1. rutile SnO2 (#136), under biaxial strain of +3% in the (001) plane: AM05 average electron effective mass 0.19 m_e [lab value: unstrained SnO2 (P42/mnm): electron mass 0.3 m_e (density-of-states)]
2. CuScSe2 (#156): DFT-r2SCAN average electron effective mass 0.77 m_e
3. AgCd2AlTe4 (#121): r2SCAN+rVV10 average electron effective mass 0.13 m_e
4. zinc blende BN: DFT-PBEsol average electron effective mass 0.38 m_e
5. TiSiO4 (I-4), on the lattice of GeSiO4: DFT-PBEsol average electron effective mass 3.30 m_e
6. anatase (TiO2), under biaxial strain of +2% in the (001) plane: DFT-r2SCAN average electron effective mass 0.62 m_e [lab value: unstrained TiO2 (anatase, I41/amd): electron mass 1 m_e (single crystal)]
7. proustite (Ag3AsS3): DFT-r2SCAN average electron effective mass 0.52 m_e
8. zinc blende CdTe, under biaxial strain of +0.5% in the (001) plane: SCAN average electron effective mass 0.08 m_e [lab value: unstrained CdTe (F-43m): electron mass 0.093 m_e (conduction band edge)]
9. Ga5P2As2Sb (Cm), -4.5% biaxial strain in the (001) plane, other dimensions held: PBEsol+D3(BJ) average electron effective mass 0.34 m_e
10. LiBiO2 (#72): DFT-r2SCAN average electron effective mass 0.37 m_e
11. 2H-SiC: r2SCAN+rVV10 average electron effective mass 0.35 m_e [lab value: SiC (phase not stated): electron mass 0.6 m_e]
12. Sn7ZnO8 (Cm), sheet, 2 layers: PBE+D3(BJ) average electron effective mass 0.62 m_e
13. NaNCO (#160), +2% biaxial strain in (0001), no Poisson relaxation: optB88-vdW average electron effective mass 0.65 m_e
14. zinc-blende CdS (F-43m): GLLB-SC average electron effective mass 0.17 m_e [lab value: CdS (phase not stated): electron mass 0.21 m_e (weighted average over directions)]
15. GeC (#166): optB86b-vdW average electron effective mass 0.31 m_e
16. Ga2Al3Sb5 (#44): DFT-r2SCAN average electron effective mass 0.17 m_e